Within r²SCAN+rVV10, Be₂MgTe₃ in Cc is found to have an elastic stiffness C11 of 93.7 GPa, an elastic stiffness C12 of 36.4 GPa, an elastic stiffness C13 of 26.3 GPa, an elastic stiffness C22 of 95.5 GPa, an elastic stiffness C23 of 28.6 GPa and an elastic stiffness C33 of 94.1 GPa. Within r²SCAN+rVV10, amorphous In6Se67S27 (remark: a learned potential made the glass) is found to have a specific heat capacity in the harmonic approximation at 100 K of 0.246 J g⁻¹ K⁻¹, a specific heat capacity in the harmonic approximation at 150 K of 0.293 J g⁻¹ K⁻¹, a specific heat capacity in the harmonic approximation at 200 K of 0.318 J g⁻¹ K⁻¹, a specific heat capacity in the harmonic approximation at 250 K of 0.332 J g⁻¹ K⁻¹, a specific heat capacity in the harmonic approximation at 300 K of 0.341 J g⁻¹ K⁻¹ and a specific heat capacity in the harmonic approximation at 400 K of 0.351 J g⁻¹ K⁻¹. Within HSE06 + SOC, mobile electrons in stannite HgCu₂GeS₄ in I-42m is found to have a Seebeck coefficient S at T = 300 K and doping concentration 1e+18 cm⁻³ of -254 uV/K, a Seebeck coefficient S at T = 300 K and doping concentration 1e+19 cm⁻³ of -96 uV/K and a Seebeck coefficient S at T = 300 K and doping concentration 1e+20 cm⁻³ of -28 uV/K. Within r²SCAN+rVV10, a (10-11)-oriented TaCu₃Te₃Se surface in R3m (outermost layer half a plane of Cu, subsurface Te, from the bulk band edges) is found to have a valence band maximum below the vacuum level of 4.51 eV. CrMo₂W in P4/mmm was studied in DFT-r2SCAN, where its number of electrons in occupied 5d states per W atom equals 4.8, its occupied W 5d band centre relative to EF equals -3.07 eV, its number of electrons in occupied 4d states per Mo atom equals 5.2, its occupied Mo 4d band centre relative to EF equals -2.96 eV, its number of electrons in occupied 3d states per Cr atom equals 5.1 and its occupied Cr 3d band centre relative to EF equals -2.27 eV. Within DFT-r2SCAN, Al₃Au₃Sr in P2₁/m is found to have a Fermi-level DOS projected onto Sr 4d orbitals (per eV per Sr atom) of 0.43, a Fermi-level DOS projected onto Au 5d orbitals (per eV per Au atom) of 0.077 and a Fermi-level DOS projected onto Al 3p orbitals (per eV per Al atom) of 0.42. Within r²SCAN, with independent particles, SnCu₂La₂ in Cmmm is found to have an imaginary part of the film's refractive index at 365 nm of 2.43 and a n_film(365 nm) of 2.05. Sn₃Pt₄Ti₄Si in Pmm2 was studied in rev-vdW-DF2 (remark: doubtful: it includes the strain energy of another functional's geometry), where its ΔHf equals -0.84 eV per atom. Al₂Zr₉Sc in P4/mmm was studied in DFT-r2SCAN, where its spectral extent of optical hyperbolicity equals 0.00 eV and its interband ε2 averaged over 800–2500 nm equals 56. Within DFT-r2SCAN, CeP₅ in P2₁/m is found to have an elastic stiffness C11 of 72.6 GPa, an elastic stiffness C12 of 26.0 GPa, an elastic stiffness C13 of 30.0 GPa, an elastic stiffness C22 of 156 GPa, an elastic stiffness C23 of 22.8 GPa and an elastic stiffness C33 of 124 GPa. Within DFT-r2SCAN, Al₃NiHf₃Si₂ in P-62m is found to have a density of states at the Fermi energy of 0.50 per eV per atom. Within DFT-HSE06, L10 CuAu ([001] axis strained uniaxially by -0.8%) is found to have a calculated electronic band gap of 0.00 eV. SbRh₃ in Pm-3m was studied in DFT-r2SCAN, where its crystal density equals 11.81 g/cm^3, its average nearest-neighbor distance equals 2.776 Å, its a-axis length equals 3.926 Å and its mean bond length between the Sb site and its 12 nearest neighbours equals 2.776 Å. Se vacancy in K2AgAs3Se6 in P21/c (site 4e at 0.09 0.22 0.06) was studied in r²SCAN+rVV10 with HSE06 band edges (remark: further charges may be stable), where its ZPL of the conduction-band-to-defect transition (initial charge state +1) equals 1.45 eV, its Franck–Condon shift for electron capture at charge +1 equals 0.51 eV, its average phonon energy ⟨ħω⟩ for electron trapping at a defect of charge +1 equals 12 meV, its lower limit of the Huang-Rhys parameter for electron capture at q = +1 equals 41.8, its classical CC-diagram barrier to nonradiative electron trapping by a defect of charge +1 equals 0.44 eV and its emission peak energy for radiative electron capture in charge state +1 equals 0.94 eV. Within r²SCAN+rVV10, UCr₂Rb₂S₆ in C2/m is found to have an effective density of states in the valence band at 300 K of 5.5e+20 per cm³, a spacing between the uppermost valence band and the next one of like spin of 0.00 eV and a depth of the opposite-spin valence-band top below the VBM of 1.36 eV. Within DFT-r2SCAN, RhZn5 in Immm is found to have a Rh-site Vzz of 2.80 ×10²¹ V/m² and a (Vxx − Vyy)/Vzz at the Rh site of 0.06.